{"compound": "rhombohedral FeIr", "space_group": "R-3m, #166", "method": "r2SCAN", "magnetic moment per atom [μB/atom]": 0.00}
{"compound": "orthorhombic Mn3B4", "space_group": "Immm, #71", "method": "HSE06", "magnetic moment per atom [μB/atom]": 1.26}
{"compound": "triclinic Rb3CoF6 (rubidium hexafluorocobaltate(III))", "space_group": "P-1, #2", "method": "r2SCAN+U", "magnetic moment per atom [μB/atom]": 0.00}
{"compound": "tetragonal CrCoPt6", "space_group": "P4/mmm, #123", "method": "r2SCAN", "magnetic moment per atom [μB/atom]": 0.00}